With r2SCAN+rVV10, averaged at 300 K, we obtain for Ag$_{2}$SiTe$_{2}$S [Cmc2$_{1}$] an average hole effective mass of 0.73 m_e.
With r2SCAN+rVV10, averaged at 300 K, we obtain for ZnZrCl$_{6}$ [P$\bar{3}$1c] an average hole effective mass of 5.63 m_e.
With r2SCAN, averaged at 300 K, over all directions, we obtain for β-gallium sesquioxide [C2/m] an average hole effective mass of 3.52 m_e.
Calculations on Mg2GeSiN4 [Pc] with r2SCAN, averaged at 300 K, over all directions yield an average hole effective mass of 2.04 m_e.